According to LDA, CsYCdI6 [P312] has a unit-cell volume (Z = 1) of 414.8 Å³.